Calculated properties

Calculations on LaPdZnGa2 (I-4m2) with r²SCAN+D3(BJ)-ATM yield a volume of 19.4 Å³/atom.